DFT results

Formula, Symmetry, Functional, Result
inverse Heusler CoFe₂Si, -, PET-OMat-S (machine-learned potential), volume of the unit cell 176.7 Å³; number of atoms in the cell 16
NbFeCa₂O₆, "R3, no. 146", r2SCAN+U, "cell volume V (hexagonal axes, Z = 3) 378.6 Å³"
Zn₂HgSeTe₂, "P3m1, no. 156", revPBE, unit cell volume (Z = 1) 183.8 Å³
RuIrW₂, "P4/mmm, no. 123", DFT-HSE06, cell volume 58.57 Å³; number of formula units Z 1
BiAc₄O₄Br, "C2/m, no. 12", DFT-r2SCAN, unit cell volume (Z = 2) 498.8 Å³; volume per atom 24.94 Å³
YTlTe₂, "R3̄m, no. 166", r2SCAN+rVV10, "unit cell volume (hexagonal axes, Z = 3) 411.1 Å³; volume per atom 34.26 Å³"
Ge₃C, "P3m1, no. 156", GFN1-xTB (tight binding), cell volume (8 atoms) 147.1 Å³
hexagonal diamond Si, -, Tersoff (force field), unit cell volume 80.14 Å³; number of atoms in the cell 4; volume per atom 20.04 Å³
CdKP, "P4/nmm, no. 129", HSEsol, unit cell volume 150.0 Å³; number of atoms in the cell 6; volume per atom 25.00 Å³
Al₃SbAs₂, "P3̄m1, no. 164", LAK, unit cell volume 122.3 Å³; number of formula units Z 1
AgAuCa₂, "P4/mmm, no. 123", optPBE-vdW, unit cell volume 98.89 Å³; number of atoms in the cell 4
α-quartz SiO2, P3221, BKS (force field), volume of the conventional unit cell (Z = 3) 114.5 Å³
CoSrSi, "P4/nmm, no. 129", BEEF-vdW, volume of the conventional unit cell 138.3 Å³; number of atoms in the cell 6; volume per atom 23.05 Å³
LuAsO4, I41/amd, DFT-HSE06, cell volume V 304.1 Å³; number of formula units Z 4; volume per atom 12.67 Å³
CoFeTiSi, "I4̄m2, no. 119", DFT-PBEsol, unit cell volume 90.42 Å³; number of formula units Z 2; volume per atom 11.30 Å³
La₃AsS₃, "P2₁/m, no. 11", PET-MAD-S 1.6 (machine-learned potential), unit-cell volume (Z = 2) 405.7 Å³; volume per atom 28.98 Å³